First-principles data

compound & space group & theory & remark & energy of mixing ΔE$_{mix}$ (reference states: Fe$_{5}$Co and Fe$_{5}$Pd, both in space group Cmmm) [meV/atom] \\
\hline
Fe$_{10}$CoPd & C2/m, #12 & TM & doubtful: it includes the strain energy of another functional's geometry & 8.909 \\